r2SCAN+U predicts that kutnohorite CaMn(CO<sub>3</sub>)<sub>2</sub> has an average Bader charge of Ca of 1.67 e, an average Bader charge of Mn of 1.62 e, an average Bader charge of C of 2.37 e and an average Bader charge of O of -1.34 e.
DFT (r2SCAN) gives tetragonal HfNbMo<sub>2</sub> in P4/mmm, tetragonal a real part ε<sub>1</sub> of the complex permittivity for 633 nm light of -4.8 and an imaginary permittivity ε″ at 633 nm of 14.
DFT (r2SCAN) gives AgCuSc2O4 in P-6m2 a ν of the strongest IR band of 349 1/cm, a band strength A of the most intense IR absorption of 4267 km/mol, an infrared intensity sum of 6256 km/mol and a highest polar longitudinal optical phonon frequency of 746 1/cm.
r2SCAN+rVV10 gives rhombohedral Rb<sub>2</sub>K<sub>2</sub>HgAs<sub>2</sub> in R-3m, rhombohedral an average Bader volume per Rb atom of 33.4 Å^3, an average Bader volume per K atom of 26.5 Å^3, an average Bader volume per Hg atom of 40.9 Å^3 and an average Bader volume per As atom of 53.6 Å^3.
DFT (r2SCAN) predicts that orthorhombic BiCuSnS<sub>4</sub> in Imma, orthorhombic has an absorption cross section per particle volume (C<sub>abs</sub>/V) for a small sphere immersed in water, 400 to 700 nm of 5.3 μm²/μm³ and an absorption cross section per particle volume (C<sub>abs</sub>/V) for a small sphere immersed in water, 700 to 1350 nm of 3.3 μm²/μm³.
DFT (r2SCAN) predicts that tetragonal CaZr<sub>4</sub>Rh<sub>5</sub> in P4/mmm, tetragonal has an average Bader charge of Ca of 1.31 e, an average Bader charge of Zr of 1.61 e and an average Bader charge of Rh of -1.55 e.
DFT (r2SCAN) predicts that monoclinic Li<sub>3</sub>Bi<sub>2</sub>ScS<sub>6</sub> in C2/m, monoclinic has an average Bader volume per Li atom of 4.0 Å^3, an average Bader volume per Bi atom of 20.8 Å^3, an average Bader volume per Sc atom of 10.3 Å^3 and an average Bader volume per S atom of 30.2 Å^3.
DFT (r2SCAN) predicts that LuRhIn in Pnma has an elastic stiffness constant C<sub>11</sub> of 146 GPa, an elastic stiffness constant C<sub>12</sub> of 95.5 GPa, an elastic stiffness constant C<sub>13</sub> of 78.0 GPa, an elastic stiffness constant C<sub>22</sub> of 126 GPa, an elastic stiffness constant C<sub>23</sub> of 123 GPa and an elastic stiffness constant C<sub>33</sub> of 157 GPa.